{"compound": "monoclinic Ta2TiC2", "space_group": "C2/c", "method": "DFT-r2SCAN", "energy above the convex hull [meV atom⁻¹]": 121, "cohesive energy [eV/atom]": 7.90, "density of states at the Fermi level [per eV per atom]": 0.55, "bare linear specific-heat coefficient γ_b [mJ/(mol K²)]": 6.45, "mass per unit volume [g/cc]": 11.37, "formation energy E_f calculated with spin–orbit coupling (SOC) [eV/atom]": -0.735}
{"compound": "PaSe2S", "space_group": "P21/m", "method": "r²SCAN+rVV10", "energy above the convex hull [meV atom⁻¹]": 0.0, "cohesive energy [eV/atom]": 5.27, "density of states at the Fermi level [per eV per atom]": 0.56, "bare linear specific-heat coefficient γ_b [mJ/(mol K²)]": 5.32, "mass per unit volume [g/cc]": 7.17, "formation energy E_f calculated with spin–orbit coupling (SOC) [eV/atom]": -1.456}
{"compound": "tetragonal PdNi2Sc5", "space_group": "I4/mcm", "method": "DFT-r2SCAN", "energy above the convex hull [meV atom⁻¹]": 24, "cohesive energy [eV/atom]": 4.66, "density of states at the Fermi level [per eV per atom]": 0.87, "bare linear specific-heat coefficient γ_b [mJ/(mol K²)]": 16.32, "mass per unit volume [g/cc]": 4.97}
{"compound": "MgAuIn2", "space_group": "Cmcm", "method": "DFT-r2SCAN", "energy above the convex hull [meV atom⁻¹]": 53, "cohesive energy [eV/atom]": 2.78, "density of states at the Fermi level [per eV per atom]": 0.33, "bare linear specific-heat coefficient γ_b [mJ/(mol K²)]": 3.16, "mass per unit volume [g/cc]": 8.55, "formation energy E_f calculated with spin–orbit coupling (SOC) [eV/atom]": -0.312}
{"compound": "SnV6O12", "space_group": "R-3", "method": "r²SCAN+U", "energy above the convex hull [meV atom⁻¹]": 61, "density of states at the Fermi level [per eV per atom]": 0.25, "bare linear specific-heat coefficient γ_b [mJ/(mol K²)]": 11.2, "mass per unit volume [g/cc]": 5.36, "formation energy E_f calculated with spin–orbit coupling (SOC) [eV/atom]": -2.370}
{"compound": "orthorhombic Ni2Mg3Sc2", "space_group": "Cmmm", "method": "DFT-r2SCAN", "energy above the convex hull [meV atom⁻¹]": 0.0, "cohesive energy [eV/atom]": 3.49, "density of states at the Fermi level [per eV per atom]": 0.50, "bare linear specific-heat coefficient γ_b [mJ/(mol K²)]": 8.26, "mass per unit volume [g/cc]": 3.48}
{"compound": "hexagonal Zr4PN2S", "space_group": "P-6m2", "method": "DFT-r2SCAN", "energy above the convex hull [meV atom⁻¹]": 96, "cohesive energy [eV/atom]": 6.57, "density of states at the Fermi level [per eV per atom]": 0.40, "bare linear specific-heat coefficient γ_b [mJ/(mol K²)]": 7.44, "mass per unit volume [g/cc]": 6.28}
{"compound": "Mg6In8Ga", "space_group": "R-3", "method": "DFT-r2SCAN", "energy above the convex hull [meV atom⁻¹]": 69, "cohesive energy [eV/atom]": 2.21, "density of states at the Fermi level [per eV per atom]": 0.36, "bare linear specific-heat coefficient γ_b [mJ/(mol K²)]": 12.6, "mass per unit volume [g/cc]": 5.11}